With r2SCAN meta-GGA, we obtain for Sr2NiO4(210) in Fd-3m (terminated by Ni over O and, on the other side, terminated by O over Sr2O2) an azimuthally averaged mean surface stress (tensile > 0) of -0.8 N/m.